Calculated properties

[r2SCAN] Mo2NbZr in P4/mmm: bare intraband plasma frequency ħω_p = 7.50 eV, unscreened plasma energy (minimum over polarisation directions) = 7.33 eV, first (lowest) plasmon energy = 11.47 eV, plasmonic quality factor −ε1/ε2 at 633 nm = 0.20, total solar absorptance of an opaque surface = 31 %, fraction of daylight transmitted by a 10-nm-thick film = 24 %
[r2SCAN] BiPd12Sn3 in P4/mmm: bare intraband plasma frequency ħω_p = 2.59 eV, unscreened plasma energy (minimum over polarisation directions) = 2.25 eV, plasmonic quality factor −ε1/ε2 at 633 nm = 0.28, total solar absorptance of an opaque surface = 35 %, fraction of daylight transmitted by a 10-nm-thick film = 15 %, energy width ΔE of the hyperbolic window = 0.00 eV
[r2SCAN] CuSbV in P4/nmm: bare intraband plasma frequency ħω_p = 3.91 eV, unscreened plasma energy (minimum over polarisation directions) = 2.05 eV, first (lowest) plasmon energy = 16.74 eV, total solar absorptance of an opaque surface = 49 %, fraction of daylight transmitted by a 10-nm-thick film = 24 %, energy width ΔE of the hyperbolic window = 0.00 eV
[r2SCAN] P6Rh7Sr2 in P-421m: bare intraband plasma frequency ħω_p = 2.32 eV, unscreened plasma energy (minimum over polarisation directions) = 1.65 eV, first (lowest) plasmon energy = 17.79 eV, total solar absorptance of an opaque surface = 49 %, fraction of daylight transmitted by a 10-nm-thick film = 23 %, energy width ΔE of the hyperbolic window = 0.00 eV
[r2SCAN] Si2SrZn in Cmcm: bare intraband plasma frequency ħω_p = 4.71 eV, unscreened plasma energy (minimum over polarisation directions) = 2.08 eV, first (lowest) plasmon energy = 13.71 eV, total solar absorptance of an opaque surface = 44 %, fraction of daylight transmitted by a 10-nm-thick film = 33 %, energy width ΔE of the hyperbolic window = 0.67 eV
[r2SCAN] InPtTi4 in C2/m: bare intraband plasma frequency ħω_p = 3.51 eV, unscreened plasma energy (minimum over polarisation directions) = 2.33 eV, first (lowest) plasmon energy = 14.75 eV, plasmonic quality factor −ε1/ε2 at 633 nm = 0.00, total solar absorptance of an opaque surface = 42 %, fraction of daylight transmitted by a 10-nm-thick film = 22 %
[r2SCAN] HfCo2Au in P4/mmm: bare intraband plasma frequency ħω_p = 3.01 eV, unscreened plasma energy (minimum over polarisation directions) = 2.77 eV, first (lowest) plasmon energy = 14.74 eV, total solar absorptance of an opaque surface = 43 %, fraction of daylight transmitted by a 10-nm-thick film = 11 %, energy width ΔE of the hyperbolic window = 0.00 eV
[r2SCAN] Ga15In2Zn2 in R-3m: bare intraband plasma frequency ħω_p = 5.94 eV, unscreened plasma energy (minimum over polarisation directions) = 5.69 eV, first (lowest) plasmon energy = 13.01 eV, plasmonic quality factor −ε1/ε2 at 633 nm = 1.3, total solar absorptance of an opaque surface = 16 %, fraction of daylight transmitted by a 10-nm-thick film = 10 %
[r2SCAN] Mo3Ti in P21/m: bare intraband plasma frequency ħω_p = 5.48 eV, unscreened plasma energy (minimum over polarisation directions) = 5.04 eV, first (lowest) plasmon energy = 11.15 eV, plasmonic quality factor −ε1/ε2 at 633 nm = 0.09, total solar absorptance of an opaque surface = 34 %, fraction of daylight transmitted by a 10-nm-thick film = 14 %
[r2SCAN] Ga4Pd3PtY2 in P-4m2: bare intraband plasma frequency ħω_p = 4.67 eV, unscreened plasma energy (minimum over polarisation directions) = 3.46 eV, first (lowest) plasmon energy = 13.73 eV, plasmonic quality factor −ε1/ε2 at 633 nm = 0.80, total solar absorptance of an opaque surface = 34 %, fraction of daylight transmitted by a 10-nm-thick film = 39 %
[r2SCAN] AuGa7La2 in P4mm: bare intraband plasma frequency ħω_p = 3.26 eV, unscreened plasma energy (minimum over polarisation directions) = 2.57 eV, first (lowest) plasmon energy = 13.66 eV, plasmonic quality factor −ε1/ε2 at 633 nm = 0.17, total solar absorptance of an opaque surface = 35 %, fraction of daylight transmitted by a 10-nm-thick film = 17 %
[r²SCAN+rVV10] SnBiAs in C2/m: bare intraband plasma frequency ħω_p = 4.50 eV, unscreened plasma energy (minimum over polarisation directions) = 3.99 eV, first (lowest) plasmon energy = 15.28 eV, total solar absorptance of an opaque surface = 44 %, fraction of daylight transmitted by a 10-nm-thick film = 18 %, energy width ΔE of the hyperbolic window = 0.00 eV
[r2SCAN] MgNiSn6Sr2 in P-3m1: bare intraband plasma frequency ħω_p = 3.82 eV, unscreened plasma energy (minimum over polarisation directions) = 3.08 eV, first (lowest) plasmon energy = 12.37 eV, plasmonic quality factor −ε1/ε2 at 633 nm = 0.40, total solar absorptance of an opaque surface = 36 %, fraction of daylight transmitted by a 10-nm-thick film = 22 %
[r2SCAN] GeIn3Sr2 in Pmm2: bare intraband plasma frequency ħω_p = 3.29 eV, unscreened plasma energy (minimum over polarisation directions) = 2.79 eV, first (lowest) plasmon energy = 11.05 eV, total solar absorptance of an opaque surface = 54 %, fraction of daylight transmitted by a 10-nm-thick film = 23 %, energy width ΔE of the hyperbolic window = 0.00 eV
[r2SCAN] MgZrGa2 in P4/mmm: bare intraband plasma frequency ħω_p = 5.50 eV, unscreened plasma energy (minimum over polarisation directions) = 5.31 eV, first (lowest) plasmon energy = 14.97 eV, total solar absorptance of an opaque surface = 43 %, fraction of daylight transmitted by a 10-nm-thick film = 18 %, energy width ΔE of the hyperbolic window = 0.00 eV
[r2SCAN] B2GeMo5 in I4/mcm: bare intraband plasma frequency ħω_p = 4.82 eV, first (lowest) plasmon energy = 23.53 eV, plasmonic quality factor −ε1/ε2 at 633 nm = 0.41, total solar absorptance of an opaque surface = 34 %, fraction of daylight transmitted by a 10-nm-thick film = 28 %, energy width ΔE of the hyperbolic window = 0.00 eV
[r2SCAN] fluorite-type Al2Pt: bare intraband plasma frequency ħω_p = 8.17 eV, first (lowest) plasmon energy = 17.48 eV, plasmonic quality factor −ε1/ε2 at 633 nm = 3.4, total solar absorptance of an opaque surface = 19 %, fraction of daylight transmitted by a 10-nm-thick film = 53 %, interband ε2 averaged over 800–2500 nm = 20
[r2SCAN] Al4Ni2ZnZr in I4/mmm: bare intraband plasma frequency ħω_p = 4.38 eV, unscreened plasma energy (minimum over polarisation directions) = 3.37 eV, first (lowest) plasmon energy = 16.86 eV, total solar absorptance of an opaque surface = 47 %, fraction of daylight transmitted by a 10-nm-thick film = 29 %, energy width ΔE of the hyperbolic window = 0.00 eV
[r2SCAN] Bi2PdRh in P-3m1: bare intraband plasma frequency ħω_p = 6.31 eV, unscreened plasma energy (minimum over polarisation directions) = 5.41 eV, first (lowest) plasmon energy = 14.10 eV, plasmonic quality factor −ε1/ε2 at 633 nm = 0.62, total solar absorptance of an opaque surface = 31 %, fraction of daylight transmitted by a 10-nm-thick film = 27 %
[r2SCAN] Ag4InGa2 in Cmmm: bare intraband plasma frequency ħω_p = 7.22 eV, unscreened plasma energy (minimum over polarisation directions) = 6.95 eV, first (lowest) plasmon energy = 11.18 eV, plasmonic quality factor −ε1/ε2 at 633 nm = 0.84, total solar absorptance of an opaque surface = 23 %, fraction of daylight transmitted by a 10-nm-thick film = 21 %
[r2SCAN] CaMg3Ga in P21/m: bare intraband plasma frequency ħω_p = 4.06 eV, unscreened plasma energy (minimum over polarisation directions) = 3.62 eV, first (lowest) plasmon energy = 11.33 eV, plasmonic quality factor −ε1/ε2 at 633 nm = 0.33, total solar absorptance of an opaque surface = 32 %, fraction of daylight transmitted by a 10-nm-thick film = 19 %
[r2SCAN] ZrCuZn in P-6m2: bare intraband plasma frequency ħω_p = 4.85 eV, unscreened plasma energy (minimum over polarisation directions) = 3.31 eV, first (lowest) plasmon energy = 14.96 eV, plasmonic quality factor −ε1/ε2 at 633 nm = 0.41, total solar absorptance of an opaque surface = 38 %, fraction of daylight transmitted by a 10-nm-thick film = 21 %
[r2SCAN] Sc6SnZr in P4/mmm: bare intraband plasma frequency ħω_p = 1.97 eV, first (lowest) plasmon energy = 13.94 eV, plasmonic quality factor −ε1/ε2 at 633 nm = 0.21, total solar absorptance of an opaque surface = 43 %, fraction of daylight transmitted by a 10-nm-thick film = 30 %, interband ε2 averaged over 800–2500 nm = 39
[r2SCAN] Al6Cu5Pt in Immm: bare intraband plasma frequency ħω_p = 5.68 eV, unscreened plasma energy (minimum over polarisation directions) = 5.11 eV, first (lowest) plasmon energy = 17.33 eV, plasmonic quality factor −ε1/ε2 at 633 nm = 0.48, total solar absorptance of an opaque surface = 29 %, fraction of daylight transmitted by a 10-nm-thick film = 14 %
[r2SCAN] La2Ni2Ru in C2/c: bare intraband plasma frequency ħω_p = 2.44 eV, unscreened plasma energy (minimum over polarisation directions) = 2.07 eV, first (lowest) plasmon energy = 10.07 eV, total solar absorptance of an opaque surface = 41 %, fraction of daylight transmitted by a 10-nm-thick film = 17 %, energy width ΔE of the hyperbolic window = 0.00 eV
[r2SCAN] Al20CaV2 in Fd-3m: bare intraband plasma frequency ħω_p = 2.79 eV, first (lowest) plasmon energy = 16.12 eV, plasmonic quality factor −ε1/ε2 at 633 nm = 0.29, total solar absorptance of an opaque surface = 29 %, fraction of daylight transmitted by a 10-nm-thick film = 12 %, interband ε2 averaged over 800–2500 nm = 86
[r2SCAN] BaNi2Sn2 in P4/nmm: bare intraband plasma frequency ħω_p = 3.88 eV, unscreened plasma energy (minimum over polarisation directions) = 2.78 eV, first (lowest) plasmon energy = 11.56 eV, plasmonic quality factor −ε1/ε2 at 633 nm = 0.38, total solar absorptance of an opaque surface = 42 %, fraction of daylight transmitted by a 10-nm-thick film = 42 %
[r2SCAN] HfNb2Re3 in P4/mmm: bare intraband plasma frequency ħω_p = 5.84 eV, unscreened plasma energy (minimum over polarisation directions) = 5.57 eV, first (lowest) plasmon energy = 14.93 eV, total solar absorptance of an opaque surface = 41 %, fraction of daylight transmitted by a 10-nm-thick film = 16 %, energy width ΔE of the hyperbolic window = 0.00 eV
[r²SCAN+rVV10] TaTe8Ti3 in R-3m: bare intraband plasma frequency ħω_p = 2.48 eV, unscreened plasma energy (minimum over polarisation directions) = 0.79 eV, first (lowest) plasmon energy = 17.61 eV, total solar absorptance of an opaque surface = 57 %, fraction of daylight transmitted by a 10-nm-thick film = 51 %, energy width ΔE of the hyperbolic window = 0.24 eV
[r2SCAN] Ba2Ga4Pd3Zn in P-4m2: bare intraband plasma frequency ħω_p = 4.28 eV, unscreened plasma energy (minimum over polarisation directions) = 3.00 eV, first (lowest) plasmon energy = 11.31 eV, plasmonic quality factor −ε1/ε2 at 633 nm = 0.64, total solar absorptance of an opaque surface = 33 %, fraction of daylight transmitted by a 10-nm-thick film = 32 %
[r²SCAN+rVV10] BaBr6K3Rb2 in C2/m: bare intraband plasma frequency ħω_p = 1.76 eV, unscreened plasma energy (minimum over polarisation directions) = 1.19 eV, first (lowest) plasmon energy = 1.47 eV, interband absorption edge = 5.87 eV, width of the transparency window above the plasmon = 4.40 eV, total solar absorptance of an opaque surface = 84 %
[r2SCAN] Pd6SrZr in P4/mmm: bare intraband plasma frequency ħω_p = 3.63 eV, unscreened plasma energy (minimum over polarisation directions) = 3.47 eV, first (lowest) plasmon energy = 8.98 eV, total solar absorptance of an opaque surface = 49 %, fraction of daylight transmitted by a 10-nm-thick film = 13 %, energy width ΔE of the hyperbolic window = 0.00 eV